First-principles data

SiOF2 [P2_12_12_1] | r2SCAN+rVV10 | total magnetic moment per formula unit 0.00 μB
KPO3 [Pnma] | r²SCAN | net moment per formula unit 0.00 μB
AgSeO4 [C2/c] | r²SCAN | magnetic moment 0.00 μB/formula unit
Y(OH)3 [P63/m] | GGA-PBE | total magnetic moment 0.00 μB/formula unit
LiNa3F4 [Pm-3m] | HSEsol | magnetic moment per formula unit 0.00 μB
BeZrY2B5 [P-6m2] | r²SCAN | net magnetisation 0.00 μB per formula unit
SnCuGeO5 [C2/c] | PBEsol+SOC (remark: another spin order may be lower) | net moment per formula unit 1.00 μB
CuPO3 [I-4m2] | GGA-PBE | total spin moment per formula unit 0.00 μB